Calculated properties

According to r2SCAN meta-GGA, BiGaTeO6 (space group P312, trigonal) (for T = 300 K) has a percentage ratio of third-order to harmonic forces under classical thermal sampling of 13, a four-phonon share of heat-carrying phonon scattering in per cent of 8 and a Wigner coherence term as a percentage of total κ_L of 4.